Calculated properties

r2SCAN+rVV10 and HSE06 predicts that NbSeI (R3m) has a stiffness coefficient c11 of 85.0 GPa, a stiffness coefficient c12 of 27.7 GPa, a stiffness coefficient c13 of 23.8 GPa, a stiffness coefficient c33 of 93.1 GPa, a stiffness coefficient c44 of 25.9 GPa and a stiffness coefficient c14 of 4.7 GPa.

r2SCAN+U gives Ca₂FePtO₆ (C2/m) a stiffness coefficient c44 of 45.4 GPa, a stiffness coefficient c55 of 83.4 GPa, a stiffness coefficient c66 of 34.0 GPa, a stiffness coefficient c15 of -6.8 GPa, a stiffness coefficient c25 of -15.3 GPa and a stiffness coefficient c35 of -12.6 GPa.

r2SCAN predicts that BaSrZn₂O₂Se₂ (P3m1) has a stiffness coefficient c11 of 102 GPa, a stiffness coefficient c12 of 49.0 GPa, a stiffness coefficient c13 of 36.7 GPa, a stiffness coefficient c33 of 83.8 GPa, a stiffness coefficient c44 of 28.3 GPa and a stiffness coefficient c14 of -2.8 GPa.

r2SCAN gives TaNbInC (P3̄m1) a stiffness coefficient c11 of 313 GPa, a stiffness coefficient c12 of 84.4 GPa, a stiffness coefficient c13 of 129 GPa, a stiffness coefficient c33 of 299 GPa, a stiffness coefficient c44 of 117 GPa and a stiffness coefficient c14 of 0.3 GPa.

r2SCAN+rVV10 gives Rb₆InP₃S₁₄ (C2/c) a stiffness coefficient c11 of 32.2 GPa, a stiffness coefficient c12 of 11.6 GPa, a stiffness coefficient c13 of 14.3 GPa, a stiffness coefficient c22 of 31.0 GPa, a stiffness coefficient c23 of 11.7 GPa and a stiffness coefficient c33 of 32.9 GPa.

r2SCAN+rVV10 gives C₅H₁₆Cl₂O₉P₂Zn (P1̄) a stiffness coefficient c45 of 0.1 GPa, a stiffness coefficient c46 of 0.8 GPa and a stiffness coefficient c56 of -0.5 GPa.

r2SCAN predicts that Sc₂TaPt₉ (P4/mmm) has a stiffness coefficient c11 of 344 GPa, a stiffness coefficient c12 of 183 GPa, a stiffness coefficient c13 of 185 GPa, a stiffness coefficient c33 of 338 GPa, a stiffness coefficient c44 of 134 GPa and a stiffness coefficient c66 of 135 GPa.

r2SCAN gives Y8NiGa2 (C2/m) a stiffness coefficient c46 of 5.7 GPa.